Computed values

| crystal | symmetry | method | interband ε2 averaged over 800–2500 nm |
|---|---|---|---|
| ordered HfSb0.25As0.25P0.5 | P-6m2, no. 187 | r²SCAN | 36 |
| Ir2PrGe2 | P4/nmm, no. 129 | r²SCAN | 32 |
| Hf4CoCu | P4/mmm | r²SCAN | 37 |
| CrB-type YSi | Cmcm | r²SCAN | 16 |